DFT results

CsK₃Cu₂As₂ (Pm, monoclinic) / r2SCAN+rVV10 / unit-cell volume (8 atoms) 230.6 Å³